Simulation summary

1. Ta₂Mn₃Al [No. 65], under biaxial strain of -2.4% in the (001) plane: PBEsol distance from aluminum to the furthest atom in its first coordination sphere 3.093 Å, out-of-plane strain normal to (001) 2.030 %